Computed values

β-silicon nitride, In substitutional on Si (In_Si), growth conditions giving the lowest defect formation energy by r²SCAN with HSE06 band edges (remark: further charges may be stable) → defect formation energy at mid-gap 2.44 eV
HTeO3 (Pna2_1, orthorhombic), vacancy on the H sublattice (V_H), 4a position, fractional coordinates 0.25, 0.39, 0.2, equilibrated with the crystal's decomposition phases by r²SCAN+rVV10 with HSE06 band edges (remark: From another starting structure this defect rearranged the whole cell, so a lower form exists, its energies are upper limits, and its levels may be wrong) → defect formation energy at mid-gap 0.67 eV
tetragonal PTO, interstitial Pb (Pb_i), growth conditions giving the lowest defect formation energy by r²SCAN with HSE06 band edges (remark: further charges may be stable) → defect formation energy at mid-gap 4.78 eV
strontium bismuth niobate (Cmc2_1, orthorhombic), Sn substitutional on Bi (Sn_Bi), growth conditions giving the lowest defect formation energy by r²SCAN with HSE06 band edges → defect formation energy at mid-gap 0.91 eV